With MACE-MPA-0 (machine-learned potential), we obtain for W2ZrTiSi2 (I4mm) a heat of formation of -0.49 eV atom⁻¹. Calculations on Cs4BiSbO5 (Cm) with DFT-r2SCAN yield a heat of formation of -1.58 eV atom⁻¹. Calculations on Ta2InBa4TlO12 (R-3) with DFT-r2SCAN yield a heat of formation of -2.83 eV atom⁻¹. Calculations on KUO5C (P63/mmc) with r2SCAN+U yield a heat of formation of -2.58 eV atom⁻¹. With DFT-HSE06, we obtain for Al3Pd2U (P6/mmm) (remark: not the ground state) a heat of formation of -0.91 eV atom⁻¹. Calculations on CrTi3O (Pm-3m) with DFT-r2SCAN yield a heat of formation of -1.09 eV atom⁻¹. With r2SCAN+rVV10, we obtain for Cs3Sb2Br9 (P-3m1) a heat of formation of -1.35 eV atom⁻¹. Calculations on Ru3Ti2Sb2 (R3m) with DFT-r2SCAN yield a heat of formation of -0.65 eV atom⁻¹. Calculations on Ti3Cu3C (Fd-3m) with DFT-r2SCAN yield a heat of formation of -0.39 eV atom⁻¹. With DFT-r2SCAN, we obtain for LiNaNH (Pnma) a heat of formation of -0.41 eV atom⁻¹. With DFT-r2SCAN, we obtain for Al4IrRh2Ni (R-3m) a heat of formation of -0.97 eV atom⁻¹. With DFT-r2SCAN, we obtain for Ga2BaTeO6 (C2/c) a heat of formation of -2.02 eV atom⁻¹. Calculations on mullite-type Mn2BiO5 with r2SCAN+U yield a heat of formation of -1.81 eV atom⁻¹. Calculations on Al2Ti5 (C2/m) with DFT-r2SCAN yield a heat of formation of -0.28 eV atom⁻¹. With PET-OMat-S (machine-learned potential), we obtain for Cu2NiBa (R-3m) a heat of formation of 0.00 eV atom⁻¹. With r2SCAN+rVV10, corrected for spin-orbit coupling, we obtain for LaSbS2Br2 (P21/c) a heat of formation of -1.52 eV atom⁻¹. With DFT-HSE06, we obtain for Cd3Hg2Zn3S8 (P3m1) a heat of formation of -0.69 eV atom⁻¹. With DFT-HSE06, we obtain for ZnPdHfSi2 (I-4m2) a heat of formation of -0.54 eV atom⁻¹. With PBEsol+D3(BJ), we obtain for Cd2SiGeP3Bi (P1) (remark: doubtful: it includes the strain energy of another functional's geometry) a heat of formation of 0.07 eV atom⁻¹. With DFT-r2SCAN, we obtain for Mo14VTa (Cmmm) a heat of formation of -0.06 eV atom⁻¹. With r2SCAN+rVV10, we obtain for MoBa3O6 (R-3) a heat of formation of -2.81 eV atom⁻¹. With WC, we obtain for HfBa2Se4 (I4/mmm) (remark: doubtful: it includes the strain energy of another functional's geometry) a heat of formation of -1.76 eV atom⁻¹. With DFT-HSE06, we obtain for AlGa3P2Sb2 (P3m1) (remark: doubtful: it includes the strain energy of another functional's geometry) a heat of formation of -0.33 eV atom⁻¹. With r2SCAN+rVV10, we obtain for SO2 (Aea2) a heat of formation of -1.07 eV atom⁻¹. Calculations on Sc2PdBaO6 (P21/c) with r2SCAN+rVV10 yield a heat of formation of -2.74 eV atom⁻¹. With r2SCAN+rVV10, we obtain for SrGaAlTe4 (P4/nbm) a heat of formation of -0.94 eV atom⁻¹. Calculations on cubic spinel Cd2GeO4 with DFT-r2SCAN yield a heat of formation of -1.50 eV atom⁻¹. Calculations on LaPbO2F (P21/m) with DFT-PBEsol yield a heat of formation of -2.73 eV atom⁻¹. With DFT-r2SCAN, we obtain for Ga3In3P5As (P3m1) a heat of formation of -0.41 eV atom⁻¹. Calculations on MgAl(HPO4)(PO4)·2H2O (P21) with DFT-r2SCAN yield a heat of formation of -2.12 eV atom⁻¹. With r2SCAN+rVV10, we obtain for Sc6O (P-31m) a heat of formation of -0.92 eV atom⁻¹. With r2SCAN+rVV10, we obtain for La4Bi2SeS (Imma) a heat of formation of -1.79 eV atom⁻¹.